Computed values

With r2SCAN, we obtain for Zn2CdBeP4 (space group #4) a cell volume V of 274.1 Å³, a number of atoms in the cell of 16 and a volume per atom of 17.13 Å³.